DFT results

Formula; Space group; Functional; Result
Ag2TaNbO6; R3; r2SCAN; "cell volume V (hexagonal axes) 365.5 Å³; number of formula units Z 3"
orthorhombic Cs2CuNbSe4; Fddd, no. 70; MS2; "unit cell volume 2188 Å³; number of atoms in the cell 64"
monoclinic Ga3PAs2; Cm, no. 8; LDA; "volume of the unit cell 518.6 Å³; number of atoms in the cell 24"
orthorhombic Cs2PdBi2; Cmcm, no. 63; PBE; "conventional cell volume 864.2 Å³; number of atoms in the cell 20"
Ni2Sb2Te5; P3m1; r²SCAN+rVV10; volume of the unit cell (Z = 7) 1601 Å³
orthorhombic Sc2Fe2Ge3; Cmcm, no. 63; PET-OMat-S (machine-learned potential); cell volume (28 atoms) 460.0 Å³
tetragonal RbAgClF2; I4/mcm, no. 140; r²SCAN+rVV10; "unit-cell volume 393.6 Å³; number of atoms in the cell 20; volume per atom 19.68 Å³"
Ti2V3H; I-4m2; r2SCAN; unit cell volume (Z = 2) 157.7 Å³
HfSc3Pd2Au6; I4mm; PET-OMat-S (machine-learned potential); "cell volume V (24 atoms) 438.8 Å³; volume per atom 18.28 Å³"
cubic NpSn3; Pm-3m, no. 221; r2SCAN; unit cell volume (4 atoms) 103.5 Å³
rhombohedral Mg2Zn5O7; R3m, no. 160; PBE; "volume of the conventional unit cell (hexagonal axes) 517.8 Å³; number of atoms in the cell 42"
monoclinic Mg2SnO4; C2/m, no. 12; rigid-ion Morse (force field); conventional cell volume (Z = 2) 162.6 Å³